Calculated properties

Compound	Space group	Case	Method	Work function φ [eV]
(1 1 0) MgNbPt2 surface	P4/mmm, No. 123	10.1 Å thick layer	r2SCAN	4.42
(1 1 0) TiRu5Al4 surface	P4/mmm, No. 123	4.2 Å thick layer	PBEsol	4.78
Rb3Au3Zn4	P-3m1	(10-12) surface	LDA	3.39
La2Ni3	Cmcm	(010) surface	r2SCAN	2.35
(1 0 0) Tm3Mg11 surface	Immm, No. 71	-	r2SCAN	3.78
(10-11) MgZr2C surface	P63/mmc, No. 194	terminated by Mg over Zr and C	r2SCAN	3.66
(1 1 0) Ca3CuON2 surface	P4/mmm, No. 123	-	r2SCAN+rVV10	3.41
(10-14) Sc2SbTe surface	R-3m, No. 166	-	r2SCAN+rVV10	3.55
(0 0 1) Y4CoPd surface	C2/c, No. 15	5.1 Å thick layer	r2SCAN	2.81
(1 0 0) Mg5Sb surface	Cmmm, No. 65	8.9 Å thick layer	r2SCAN	3.80
(10-11) ZrMoN2 surface	P63/mmc, No. 194	-	r2SCAN	2.97
(1 0 0) Ti4NiBi2 surface	I4/mcm, No. 140	10.5 Å thick layer	HSE06	4.35
(1 0 0) LaZnAl surface	Imm2, No. 44	9.2 Å thick layer	WC	2.96
HfPtZn	Pnma	(102) surface	r2SCAN	3.81
tolovkite (IrSbS)	P213	(111) surface, ending in 3 Sb over S	r2SCAN	4.61
(0 1 3) Ir2Si surface	Pnma, No. 62	-	r2SCAN	5.21